Calculated properties

compound, space group, case, theory, remark, magnetization M [μB per atom], experiment
Ba4Ir3O10, "P2_1/c, monoclinic", -, DFT (r2SCAN), -, 0.06, -
LaFe2AsN, "Cmcm, orthorhombic", -, DFT (r2SCAN), -, 0.00, -
Li3Cu3MnO8, "R-3m, rhombohedral", -, DFT (r2SCAN), -, 0.00, -
Li2Hg(HF2)F4, "C2/m, monoclinic", -, DFT (r2SCAN), -, 0.00, -
LiCrSe2, -, "(11-20) thin film, about 7 Å thick ({110} on the underlying cubic axes)", WC, -, 0.75, -
Po2Te, P4/mmm, -, DFT (r2SCAN), -, 0.00, -
UPtSn, "P-62m, hexagonal", +1% uniaxial strain along [1-100], HISS, -, 1.04, -
U2RhC2, "I4/mmm, tetragonal", "(001)-oriented surface, 6.2 Å film", mBEEF, -, 0.58, -
La5Gd3O12, "P1, triclinic", -, DFT (r2SCAN), -, 0.35, -
D019 Mn3Ga, P63/mmc, -, DFT (r2SCAN), -, 0.96, "saturation moment per atom = 0.015 μB (Ni3Sn type (D0_19), 0 K, from saturation magnetization)"
rutile VO2, -, -, PBEsol+SOC, -, 0.33, -
Be2TeSe, "I-42d, tetragonal", -, r2SCAN+rVV10, -, 0.00, -
Ba2GdWO6, "Fm-3m, cubic", -, DFT (r2SCAN), the magnetic order is undecided, 0.80, -
Nb3NiO8, "Cm, monoclinic", on the lattice of V3NiO8, r2SCAN+rVV10, "doubtful: a control may not isolate what it is meant to, or may not be quite as described", 0.08, -
AcGaIO6, "P312, trigonal", -, DFT (r2SCAN), -, 0.11, -
MnCo2Al, "Fm-3m, cubic", +1.6% biaxial strain in the (110) plane, DFT (r2SCAN), -, 1.03, unstrained MnCo2Al (Fm-3m): saturation moment per atom = 1 μB
CuGaO3, "C2/m, monoclinic", -, r2SCAN+U, -, 0.00, -
CaY3Mg6, "P2_1/m, monoclinic", -, DFT (r2SCAN), -, 0.07, -
pyrite-type MgSe2, Pa-3, -, r2SCAN+rVV10, -, 0.00, -
Ti3CrCuTe8, "R3m, rhombohedral", -, AM05, -, 0.23, -
MgAl2SiAs4, "Pc, monoclinic", -, r2SCANh, -, 0.00, -
MnFe5CoGe, "P2/m, monoclinic", P2/m order with 32% unlike pairs, DFT (r2SCAN), -, 2.23, -
Ca2Fe6O11, R-3m, -, DFT (r2SCAN), -, 0.00, -
InNb3S6, P-62m, -, DFT (r2SCAN), -, 0.00, -
Bi2IrO5, "P1, triclinic", -, r2SCAN+rVV10, -, 0.00, -
L21 Co2MnSb, -, at 6 GPa, SCAN+rVV10, -, 1.50, -
WIrTiAl, "F-43m, cubic", on the lattice of NbIrTiAl, hybrid DFT (HSE06), -, 0.49, -
Fe4Ni15As, "P4/mmm, tetragonal", -, DFT (r2SCAN), -, 1.13, -
HoOBr, "Pmmn, orthorhombic", -, r2SCAN+rVV10, 4f moments left out, 0.00, -
Nb3Mn2Zn, P4/mmm, -, DFT (r2SCAN), -, 0.00, -
Al3Si, "Pm-3m, cubic", -, DFT (PBEsol), -, 0.00, -
BaMn2BiAs, "I4mm, tetragonal", -, M06-SX, not the ground state, 1.82, -